At the r2SCAN+rVV10 level, a MnAl3(100) slab in P42/mnm (9.3 Å film) shows a magnetic moment of 0.54 μ_B/atom.
According to r²SCAN, Sc4Hf2C4NBr in P-3m1 has a magnetic moment of 0.00 μ_B/atom.
At the PBEsol+SOC level, Fe7Co2 in P-3m1 (+1.5% biaxial strain in the (0001) plane) shows a magnetic moment of 2.31 μ_B/atom.
At the r²SCAN level, CrCo3 in I4/mmm shows a magnetic moment of 0.32 μ_B/atom.
At the r²SCAN level, VCr3Ir12 in P4/mmm shows a magnetic moment of 0.27 μ_B/atom.
At the r²SCAN level, Ag2Pt3O8 in C2/m shows a magnetic moment of 0.15 μ_B/atom.
At the r²SCAN level, YZrS in P4/nmm shows a magnetic moment of 0.00 μ_B/atom.
At the r²SCAN level, K2Ni2PuS4 in C2/m shows a magnetic moment of 0.00 μ_B/atom.